DFT results

When monoclinic intermetallic Sr2Pd2Sn (C2/c, No. 15) is calculated with r²SCAN, the CIELAB lightness L* is 79, the CIELAB red-green coordinate a* is -1, the CIE b* is 9 and the C*ab is 9.
When monoclinic Rb3AlO3 (rubidium aluminum oxide) (C2/m, No. 12) is calculated with r²SCAN, the energy above the convex hull is 0.0 meV per atom, the E_coh is 4.16 eV/atom and the density is 4.04 g/cm^3.
We ran GGA-PBEsol on cubic intermetallic LiTiIrSn (F-43m, No. 216) and found that its electron effective mass is 0.88 m_0.
When TlIn2PuI6 (R3) is calculated with r2SCAN+U, the occupation n_6d per Pu atom is 2.0, the occupation n_5f per Pu atom is 5.3, the VBM-referenced center of mass of the occupied Pu 5f partial DOS is -1.39 eV, the occupation n_5p per I atom is 5.2 and the VBM-referenced center of mass of the occupied I 5p partial DOS is -2.00 eV.
When rhombohedral intermetallic BaLa2Ru (R-3m, No. 166) is calculated with r²SCAN, the EFG asymmetry parameter η at the Ba site is 0.00 and the EFG asymmetry parameter η at the La site is 0.00.
We ran GGA-PBEsol on hexagonal intermetallic ZrAgAl (P-6m2, No. 187) (+1.5% [0001] uniaxial strain, lateral dimensions fixed) and found that its lowest zone-centre optic mode frequency (negative when imaginary) is 105.6 cm⁻¹.
We ran r²SCAN on ZnAl10O16 (R3m) and found that its calculated band-gap energy is 5.32 eV.
We ran r²SCAN on orthorhombic V3AlB4 (vanadium aluminum boride) (Pmmm, No. 47) and found that its bulk elastic modulus is 233 GPa.
We ran MACE-MPA-0 (machine-learned potential) on monoclinic AgIn2NiBiSb (C2, No. 5) (at 4 GPa) and found that its lowest zone-centre optic mode frequency (negative when imaginary) is 24.79 cm⁻¹.
When CoSbS (Pmn21) (on the lattice of CoAsS) is calculated with PET-OMat-S (machine-learned potential), the lowest zone-centre optic mode frequency (negative when imaginary) is 109.9 cm⁻¹.
We ran r²SCAN on Ni2RhIr (Pmm2) and found that its net magnetization is 0.00 Bohr magnetons per atom.
When Ga3Te2S2 (C2/m) is calculated with r²SCAN, the net magnetization is 0.00 Bohr magnetons per atom.
When orthorhombic La3Ag2N (lanthanum silver nitride) (Cmmm, No. 65) is calculated with r²SCAN (remark: metallic, and in good metals electrons carry most of the heat), the bulk-to-shear modulus ratio is 2.52, the longitudinal speed of sound is 3.78 km s⁻¹, the shear-wave speed cs is 1.93 km s⁻¹, the average speed of sound is 2.16 km s⁻¹, the Debye temperature θD is 222 K and the κ_min is 0.50 W m-1 K-1.
We ran r²SCAN on monoclinic intermetallic MgRh2Zn6 (C2/m, No. 12) and found that its occupation n_4d per Rh atom is 8.9, its band center ε_4d − EF of occupied Rh states is -2.30 eV, its occupation n_3d per Zn atom is 10 and its band center ε_3d − EF of occupied Zn states is -7.61 eV.
When crystalline Hf3TiN4 in contact with amorphous HfO2, with 2 interfacial O atoms per nm² is calculated with r²SCAN (remark: a learned potential made the glass; this method failed its lab check), the effective work function of the metal on the dielectric is 3.747 eV.
We ran r2SCAN+rVV10 on monoclinic KSrVSe4 (potassium strontium vanadium selenide) (P21/m, No. 11) and found that its occupation n_3p per K atom is 6.0, its VBM-referenced center of mass of the occupied K 3p partial DOS is -13.30 eV, its occupation n_3d per V atom is 3.8, its VBM-referenced center of mass of the occupied V 3d partial DOS is -2.26 eV, its occupation n_4p per Se atom is 4.8 and its VBM-referenced center of mass of the occupied Se 4p partial DOS is -1.91 eV.
We ran HSE on fluorine substituting for oxygen (F_O) in tetragonal Sr2GaSbO6 (I4/m, No. 87) (Wyckoff position 4e at (0, 0, 0.25)) and found that its trap level Et − Ev (0/1+) is 3.22 eV and its trap depth Ec − Et (0/1+) is 0.01 eV.
When a tin vacancy defect (Vac_Sn) in cubic Bi12SnO20 (bismuth tin oxide) (I23, No. 197) is calculated with r2SCAN with HSE06 band edges, the trap level Et − Ev (4-/1+) is 1.31 eV and the trap depth Ec − Et (4-/1+) is 2.20 eV.
We ran r²SCAN on hexagonal intermetallic CoNi3 (P63/mmc, No. 194) and found that its modulus of elasticity in shear is 80 GPa.
When a neutral silicon vacancy defect (Vac_Si) in orthorhombic ZrTi2SiO8 (Cmmm, No. 65) (vs. pure elements, 48 atoms/cell) is calculated with HSE (remark: doubtful: it includes the strain energy of another functional's geometry), the formation energy E_f is 15.44 eV.
We ran r2SCAN with HSE06 band edges on silicon substituting for antimony (Si_Sb) in cubic NaBa4Sb3O12 (Im-3m, No. 229) (remark: further charges may be stable) and found that its emission linewidth at 300 K for electron capture by the 0 charge state is 0.73 eV.
We ran r²SCAN on tetragonal intermetallic Ag4Zn3 (I4/mmm, No. 139) and found that its net magnetization is 0.00 Bohr magnetons per atom.
We ran r2SCAN+rVV10 with HSE06 band edges on a phosphorus vacancy defect (Vac_P) in monoclinic ordered MgSnAs1.5P0.5 (C2, No. 5) and found that its unpaired electron count at charge +1 is 0.00, its unpaired electron count at charge 0 is 1 and its unpaired electron count at charge -1 is 0.00.
We ran HSE on monoclinic ordered WAl0.5In0.5S4 (Cm, No. 8) and found that its calculated lowest direct bandgap is 1.070 eV and its median photon energy hν for optical transitions is 2.990 eV.
When orthorhombic RbCe2CuS4 (rubidium cerium copper sulfide) (Cmcm, No. 63) is calculated with r2SCAN+rVV10, the NN Cu–S separation is 2.32 angstrom, the NN Ce–S separation is 2.78 angstrom and the NN Rb–S separation is 3.29 angstrom.
When tungsten substituting for zirconium (W_Zr) (site 1 of 2) in monoclinic ordered Zr0.6Ti0.4N (C2/m, No. 12) (1 out of 15) is calculated with optPBE-vdW (remark: doubtful: it includes the strain energy of another functional's geometry), the substitutional energy is 3.58 eV.
When cubic ordered AlSb0.25As0.75 (P-43m, No. 215) is calculated with r2SCAN+rVV10, the principal component of the electric field gradient at the aluminum site is -0.21 ×10²¹ V/m², the EFG asymmetry parameter η at the Al site is 0.00, the Al quadrupolar coupling constant CQ (absolute value) is 0.742 MHz, the maximum aluminum nuclear quadrupole resonance (NQR) frequency is 0.223 MHz, the principal component of the electric field gradient at the antimony site is 0.00 ×10²¹ V/m² and the principal component of the electric field gradient at the arsenic site is 3.13 ×10²¹ V/m².
When orthorhombic PdInSb (palladium indium antimonide) (Aem2, No. 39) is calculated with r²SCAN, the density is 8.70 g/cm^3, the E_compound − E_competing phases is 53 meV per atom, the E_coh is 3.40 eV/atom and the total DOS at the Fermi energy is 0.34 per eV per atom.
When hexagonal Ti6CP2 (P-62m, No. 189) is calculated with r²SCAN, the spectral width of the hyperbolic regime is 0.00 eV and the average interband dielectric loss factor ε″ over the 800–2500 nm band is 42.
We ran r²SCAN on monoclinic Gd3Si2O6Cl5 (C2/m, No. 12) and found that its 11 component of the elastic stiffness tensor in Voigt notation is 133 GPa, its 12 component of the elastic stiffness tensor in Voigt notation is 22.3 GPa, its 13 component of the elastic stiffness tensor in Voigt notation is 50.4 GPa, its 22 component of the elastic stiffness tensor in Voigt notation is 97.5 GPa, its 23 component of the elastic stiffness tensor in Voigt notation is 7.6 GPa and its 33 component of the elastic stiffness tensor in Voigt notation is 114 GPa.
We ran r2SCAN+rVV10 on rhombohedral Tl4Tb3TmS8 (thallium terbium thulium sulfide) (R-3m, No. 166) and found that its splitting of the top two valence bands is 0.78 eV.
When monoclinic V3Te4 (vanadium telluride) (C2/m, No. 12) is calculated with r²SCAN, the interband part of Im ε(ω) at a photon energy of 3 eV is 11 and the interband part of Im ε(ω) at a photon energy of 5 eV is 8.9.